Ge(NH3)2F4 [P21/c]
functional: r²SCAN+rVV10
effective mass of electrons at an angle of 2° to [101]: 0.47 mₑ
me* perpendicular to that axis: 0.60 mₑ

wurtzite CdO, ε_[11-20] = +2%, uniaxial
functional: DFT (r2SCAN)
E(ε) − E(0): 0.839 meV atom⁻¹
applied uniaxial stress (σ > 0 for tension): 0.776 GPa

tetragonal La2CoZnN (lanthanum cobalt zinc nitride) [P4/mmm, No. 123]
functional: DFT (r2SCAN)
Bader partial charge averaged over La sites: 1.35 e
Bader partial charge averaged over Co sites: -0.02 e
Bader partial charge averaged over Zn sites: -1.09 e
Bader partial charge averaged over N sites: -1.60 e

P-4m2 Si3Ge(112) [diamond structure (110)] on F-43m CuBr(110)
functional: r²SCAN+rVV10 with dielectric-dependent hybrid r²SCAN band edges
remark: this method missed its lab check
valence band lineup (Si3Ge measured from CuBr): 0.91 eV
conduction band lineup (Si3Ge measured from CuBr): -0.97 eV

monoclinic AgNiO8S2 [C2/m, No. 12]
functional: r²SCAN+U
energy above the convex hull: 7 meV atom⁻¹
volumetric mass density: 4.12 g/cc

CoNiCu [P3m1]
functional: DFT (r2SCAN)
total magnetic moment per atom: 0.00 Bohr magnetons per atom

orthorhombic GeSe2Sr [Pmc21, No. 26], start: r²SCAN
functional: G0W0 from r²SCAN
lowest direct r2SCAN+G0W0 bandgap: 1.35 eV
energy of the minimum direct gap above Eg in r²SCAN-based G₀W₀: 0.03 eV

rhombohedral Cl2SeSr2 [R-3m, No. 166]
functional: hybrid DFT (HSE06)
computed energy band gap: 4.44 eV

orthorhombic LiSrSb (lithium strontium antimonide) [Pnma, No. 62]
functional: r²SCAN+rVV10
energy above the convex hull: 0.0 meV atom⁻¹
cohesive energy: 3.26 eV per atom
volumetric mass density: 4.41 g/cc
formation enthalpy with spin-orbit coupling: -1.140 eV per atom

monoclinic GeO5Pb3 [P21, No. 4]
functional: hybrid DFT (HSE06)
computed smallest direct band-gap energy Eg,dir: 3.48 eV
computed band gap with SOC: 3.15 eV
volumetric mass density: 7.97 g/cc
energy relative to the most stable decomposition products: 4 meV atom⁻¹

trigonal UBi2O6 (uranium bismuth oxide) [P-3m1, No. 164], (11-20) face, 7.8 Å thin film
functional: CHGNet 0.3.0 (machine-learned potential)
E_surf: 0.31 J m-2

monoclinic GaNbO4 (gallium niobium oxide) [C2/m, No. 12], Ti_Nb
functional: r²SCAN with HSE06 band edges
number of unpaired electrons in the +2 charge state: 1
number of unpaired electrons in the +1 charge state: 0.00
number of unpaired electrons in the 0 charge state: 1
number of unpaired electrons in the -1 charge state: 0.00

orthorhombic intermetallic La3Pd3Ga8 [Immm, No. 71]
functional: DFT (r2SCAN)
C11: 155 GPa
C12: 65.4 GPa
C13: 57.0 GPa
C22: 122 GPa
C23: 74.8 GPa
C33: 143 GPa

orthorhombic CaFeO3 (calcium iron oxide) [Pnma, No. 62]
functional: DFT (r2SCAN)
remark: the magnetic order is undecided
magnitude of the spin polarisation of the Fermi-level density of states: 2 %

tetragonal intermetallic Ti5Ni4Zn [P4/mmm, No. 123]
functional: DFT (r2SCAN)
mean Ti Bader volume: 10.7 Å^3
mean Ni Bader volume: 16.6 Å^3
mean Zn Bader volume: 19.1 Å^3

orthorhombic intermetallic Sr2RhPdSn4 [Amm2, No. 38]
functional: DFT (r2SCAN)
interband ε2 at 3 eV: 12
interband ε2 at 5 eV: 6.4